DFT results

r2SCAN+U run on cubic Y₂Ni₂O₇ (#227) finished: phonon cutoff frequency = 663 1/cm, frequency of the highest longitudinal optical (LO) mode at the Γ point = 637 1/cm, average phonon wavenumber = 390 1/cm, ΘD from the first moment of the phonon DOS = 749 K, maximum phonon gap = 25 1/cm, ZPE = 72.6 meV atom⁻¹
r2SCAN+rVV10 run on Im-3m Ta(100) on Cmcm ZrSi2(010) finished: work of separation = 4.56 J/m2, closest atomic contact across the interface = 2.47 angstrom, ΔΦ (Ta relative to ZrSi₂) = -1.49 eV
r2SCAN+rVV10 with HSE06 band edges run on BiInO₃(010) on As₂Se₃(010) finished: valence band offset ΔEv (positive if lower in As₂Se₃) = -1.46 eV
r2SCAN+rVV10 run on rhombohedral KYS₂ (#166) finished: principal EFG component Vzz at the S site = -0.071 ×10²¹ V/m², asymmetry parameter η of the S EFG tensor = 0.00, absolute value of the nuclear quadrupole coupling constant of sulfur = 0.119 MHz, highest S NQR frequency = 0.060 MHz
r2SCAN meta-GGA run on tetragonal CaIrAlSi₂ (#119) finished: D(EF) = 0.25 per eV per atom
r2SCAN meta-GGA run on tetragonal Al₂CTe (#122), at T = 300 K finished: phononic part of the thermal conductivity for heat flow along the crystallographic a axis = 20 W m-1 K-1, lattice thermal conductivity along [010] = 20 W m-1 K-1, lattice thermal conductivity along [001] = 23 W m-1 K-1
r2SCAN meta-GGA run on orthorhombic ScMgPt₂Ga₄ (#38), (100) face, a half layer of Ga termination above Ga and ScPt finished: work function Φ = 4.38 eV
r2SCAN meta-GGA run on orthorhombic Sc₄GaSnO (#63) finished: formation energy from the elements = -1.38 eV/atom
r2SCAN meta-GGA run on orthorhombic TaCoNiRh (#47) finished: elastic stiffness constant C44 = 166 GPa, elastic stiffness constant C55 = 164 GPa, elastic stiffness constant C66 = 180 GPa
r2SCAN meta-GGA run on orthorhombic Y₆RhAg₅ (#65) finished: formation energy from the elements = -0.41 eV/atom
r2SCAN meta-GGA run on orthorhombic Ba₂Au₃Sb (#69) finished: principal EFG component Vzz at the Sb site = -23.0 ×10²¹ V/m², asymmetry parameter η of the Sb EFG tensor = 0.03, absolute value of the nuclear quadrupole coupling constant of antimony = 302 MHz, highest Sb NQR frequency = 90.6 MHz
DFT (PBEsol) run on triclinic Ru₄Al₃In₉ (#1), +2.4% equibiaxial strain in (001), other strain components zero finished: lowest zone-centre optic mode frequency (negative when imaginary) = 48.26 1/cm
r2SCAN with spin–orbit coupling run on monoclinic RbVO₂(SO₄)·3H₂O (#4), electron carriers (remark: The electrons are so heavy that they may hop rather than move in bands, which the calculation assumes) finished: peak τ-scaled power factor σS²/τ at room temperature = 13 ×10¹⁰ W/(m K² s), peak τ-scaled power factor σS²/τ at 600 K = 15 ×10¹⁰ W/(m K² s), peak τ-scaled power factor σS²/τ at 900 K = 13 ×10¹⁰ W/(m K² s)
r2SCAN+rVV10 run on hexagonal CdSe(101̄0)/Na₂Se(111) junction finished: work of separation = 0.42 J/m2, closest atomic contact across the interface = 2.76 angstrom, interface dipole potential = 2.17 eV
PET-MAD-S 1.6 (machine-learned potential) run on monoclinic Nb₃Ta₇ (#12) finished: cell volume per atom = 18.2 Å3/atom
GW (G0W0@r2SCAN) run on monoclinic hafnium triselenide (#11) finished: calculated band gap = 1.21 eV [measured: optical gap 1.02 eV (ZrSe3 type, diffuse reflectance spectroscopy)]